Calculated properties

In3AsS3 (Cm, no. 8) by r²SCAN+rVV10 and r²SCAN → strongest infrared line wavenumber 287 cm-1, IR intensity of the most intense mode 350 km/mol, infrared intensity sum 2099 km/mol, frequency of the highest polar LO mode 367 cm-1
Ca4GdO(BO3)3 (Cm) by r²SCAN and HSE06 → strongest infrared line wavenumber 1257 cm-1, IR intensity of the most intense mode 3197 km/mol, infrared intensity sum 13450 km/mol, frequency of the highest polar LO mode 1363 cm-1
Na2U2SiO8F2 (I41/amd, no. 141) by DFT (r2SCAN) → strongest infrared line wavenumber 866 cm-1, IR intensity of the most intense mode 3573 km/mol, infrared intensity sum 9632 km/mol, frequency of the highest polar LO mode 1033 cm-1
Ca4Bi2Te (I-42d) by r²SCAN+rVV10 and r²SCAN → strongest infrared line wavenumber 142 cm-1, IR intensity of the most intense mode 877 km/mol, infrared intensity sum 1977 km/mol, frequency of the highest polar LO mode 200 cm-1
HfSnO4 (Cmmm, no. 65) by DFT (r2SCAN) → strongest infrared line wavenumber 348 cm-1, IR intensity of the most intense mode 1997 km/mol, infrared intensity sum 5901 km/mol, frequency of the highest polar LO mode 740 cm-1
post-aragonite barium carbonate by DFT (r2SCAN) → strongest infrared line wavenumber 1384 cm-1, IR intensity of the most intense mode 1457 km/mol, infrared intensity sum 3477 km/mol, frequency of the highest polar LO mode 1536 cm-1
SrHfF6 (Cmme) by DFT (r2SCAN) → strongest infrared line wavenumber 462 cm-1, IR intensity of the most intense mode 434 km/mol, infrared intensity sum 2206 km/mol, frequency of the highest polar LO mode 581 cm-1
Cs2Sn2O3 (Pnma, no. 62) by r²SCAN+rVV10 and r²SCAN → strongest infrared line wavenumber 519 cm-1, IR intensity of the most intense mode 1260 km/mol, infrared intensity sum 3590 km/mol, frequency of the highest polar LO mode 648 cm-1